Calculated properties

ZrV2IrSi4 (Pm) was studied in PET-OMat-S (machine-learned potential), where its unit cell volume equals 116.4 Å³ and its number of atoms in the cell equals 8.
InTi<sub>5</sub> (Cmmm, no. 65) was studied in DFT-r2SCAN, where its unit cell volume equals 216.2 Å³ and its number of formula units Z equals 2.
Within DFT-r2SCAN, Ca7In10 (R-3m) is found to have a unit cell volume (hexagonal axes) of 1488 Å³, a number of formula units Z of 3 and a volume per atom of 29.17 Å³.
Within DFT-PBEsol, Ga<sub>6</sub>InAs<sub>6</sub>Sb (R3m, no. 160) is found to have a unit cell volume (hexagonal axes) of 1021 Å³ and a number of formula units Z of 3.
Within PET-OMat-S (machine-learned potential), stannite SnHgCu<sub>2</sub>S<sub>4</sub> is found to have a unit cell volume of 350.0 Å³, a number of formula units Z of 2 and a volume per atom of 21.87 Å³.
Ga<sub>3</sub>In<sub>3</sub>N<sub>3</sub>PAs<sub>2</sub> (P1, no. 1) was studied in DFT-r2SCAN, where its unit cell volume equals 223.4 Å³, its number of formula units Z equals 1 and its volume per atom equals 18.62 Å³.
Co<sub>2</sub>Cs<sub>3</sub>O<sub>5</sub> (Cm, no. 8) was studied in r²SCAN+U, where its unit cell volume (20 atoms) equals 407.2 Å³.
Within r²SCAN+rVV10, YMoSbO7 (P21/c) is found to have a unit cell volume (40 atoms) of 494.8 Å³ and a volume per atom of 12.37 Å³.
FeNiCo<sub>2</sub> (P4/mmm, no. 123) was studied in EAM (force field), where its unit cell volume equals 44.82 Å³ and its number of atoms in the cell equals 4.
Within DFT-r2SCAN, PtCuAu6 (P4/mmm) is found to have a unit cell volume of 132.5 Å³ and a number of formula units Z of 1.
V<sub>2</sub>Hf<sub>6</sub>Sr<sub>4</sub>Ba<sub>3</sub>As<sub>2</sub>O<sub>17</sub> (I4/mmm, no. 139) was studied in DFT-r2SCAN, where its unit cell volume (Z = 2) equals 1033 Å³ and its volume per atom equals 15.19 Å³.
Within r²SCAN+U, MnCdCa<sub>6</sub>O<sub>8</sub> (P4/mmm, no. 123) is found to have a unit cell volume (Z = 1) of 213.0 Å³.